## amorphous Ti51Al31Zr18 oxide
r2SCAN+rVV10 results
remark: a learned potential made the glass
lattice vibrational entropy at 300 K: 1.92 k_B per atom
zero point energy EZP: 78.5 meV atom⁻¹